Computed values

Ag2AlBS4 (I-4); PET-OMat-S (machine-learned potential); conventional cell volume (16 atoms): 302.9 Å³; volume per atom: 18.93 Å³
MoRu (Pm-3m, no. 221); PET-OMat-S (machine-learned potential); conventional cell volume: 30.10 Å³; number of atoms in the cell: 2
Ge3Si5 (Cm, no. 8); DFT-PBE; conventional cell volume: 346.2 Å³; number of formula units Z: 2
YPTe (Pnma, no. 62); DFT (r2SCAN); conventional cell volume: 290.9 Å³; number of formula units Z: 4
AlB2-type HfB2; DFT-PBEsol; conventional cell volume (3 atoms): 29.19 Å³
InP (P-6m2, no. 187); DFT (r2SCAN); conventional cell volume: 43.16 Å³; number of formula units Z: 1
MgPd2Cd2 (I4/mmm, no. 139); DFT-PBEsol; conventional cell volume (Z = 2): 169.1 Å³
Rb2MnHgCl6 (Fm-3m); DFT (r2SCAN) (remark: not the ground state); conventional cell volume: 1100 Å³; number of formula units Z: 4; volume per atom: 27.51 Å³
Mg3P2 (P-3m1, no. 164); DFT (r2SCAN); conventional cell volume (5 atoms): 97.20 Å³; volume per atom: 19.44 Å³
beta-GaO(OH); optB86b-vdW; conventional cell volume (Z = 2): 64.40 Å³; volume per atom: 8.050 Å³
MnCr2GeSe6 (R3, no. 146); DFT (r2SCAN); conventional cell volume (hexagonal axes): 629.2 Å³; number of formula units Z: 3; volume per atom: 20.97 Å³
Y3RuNi2 (P4/mmm, no. 123); MACE-MPA-0 (machine-learned potential); conventional cell volume (Z = 1): 118.4 Å³; volume per atom: 19.73 Å³